Calculated properties

Task: estimate the r2SCAN+U result for PbCuTe2O7 (space group Pbcm, no. 57).
Answer: mean atomic spin moment of copper including its induced spin density 1 μB

Task: estimate the LDA result for In3P2As (space group P-4m2, no. 115) (P-4m2 order with 22% unlike pairs) (remark: doubtful: the gap is so narrow that the bands may be crossed or inverted).
Answer: calculated E_gap 0.12 eV

Q: What does r2SCAN with HSE06 band edges give for germanium on the mercury site in Ag2HgGeS4 (space group Pc, no. 7) (remark: further charges may be stable)?
A: The FWHM at 300 K of the luminescence from hole capture by a centre of charge 0 is 0.34 eV.

Task: estimate the r2SCAN+rVV10 result for ZrSeS (space group P21/m, no. 11) (at 600 K).
Answer: median group velocity vg of the heat carriers in the most thermally resistive direction 1.6 km s⁻¹ and median τph (heat carriers, lowest-κ direction) 28 ps

Task: estimate the r2SCAN + SOC result for KSc(C2O4)2·2H2O (space group P6222, no. 180).
Answer: bandgap (r2SCAN, SOC included) 3.78 eV

Task: estimate the r2SCAN+rVV10 result for C8H16FeN4Na2O4S2 (space group P21/c).
Answer: band gap pressure coefficient 72.5 meV/GPa, calculated derivative of the band gap with respect to ln V -1.74 eV, calculated direct-gap volume deformation potential aV -1.74 eV and B 24.0 GPa

Task: estimate the r2SCAN result for the cesium rubidium zinc oxide Cs2Rb4Zn2O5 (space group C2/m, no. 12).
Answer: Zn–O nearest-neighbor distance 1.87 Å, Rb–O nearest-neighbor distance 2.73 Å and Cs–O nearest-neighbor distance 3.07 Å

Q: What does r2SCAN give for Y2AuGa7 (space group P4mm)?
A: The unscreened Drude plasma frequency ħω_p is 3.20 eV, the lowest principal unscreened plasma frequency is 1.75 eV, the lowest plasmon energy ħω_pl is 13.76 eV, the plasmonic quality factor −ε1/ε2 at 633 nm is 0.27, the fraction of incident sunlight absorbed by an opaque specimen is 34 % and the T_lum (film thickness 10 nm) is 16 %.